Computed values

r2SCAN meta-GGA run on ScCu3O6 [Cmmm], -1% uniaxial strain along [010] finished: first-shell Cu bond distance (max.) = 2.002 Å, average transverse strain = 0.319 %